Computed values

Sm5Ge3C [P63/mcm]
functional: r2SCAN
plasma frequency: 1.71 eV
rms Fermi velocity: 1.74 ×10⁵ m/s
resistivity times mean free path: 33.3 ×10⁻¹⁶ Ω m²
lowest plasma frequency: 0.96 eV
highest plasma frequency: 2.62 eV
resistivity times mean free path along best axis: 15.1 ×10⁻¹⁶ Ω m²

YScAu2 [P4/mmm]
functional: r2SCAN
plasma frequency: 5.01 eV
rms Fermi velocity: 5.79 ×10⁵ m/s
resistivity times mean free path: 12.2 ×10⁻¹⁶ Ω m²
lowest plasma frequency: 3.78 eV
highest plasma frequency: 5.52 eV
resistivity times mean free path along best axis: 10.7 ×10⁻¹⁶ Ω m²

Li2RhGe2 [R-3m]
functional: r2SCAN
plasma frequency: 5.87 eV
rms Fermi velocity: 8.52 ×10⁵ m/s
resistivity times mean free path: 12.9 ×10⁻¹⁶ Ω m²
lowest plasma frequency: 5.38 eV
highest plasma frequency: 6.10 eV
resistivity times mean free path along best axis: 12.1 ×10⁻¹⁶ Ω m²

LaEu2PdPt2Pb3 [Amm2]
functional: r2SCAN
plasma frequency: 2.36 eV
rms Fermi velocity: 2.42 ×10⁵ m/s
resistivity times mean free path: 25.2 ×10⁻¹⁶ Ω m²
lowest plasma frequency: 1.75 eV
highest plasma frequency: 3.22 eV
resistivity times mean free path along best axis: 14.7 ×10⁻¹⁶ Ω m²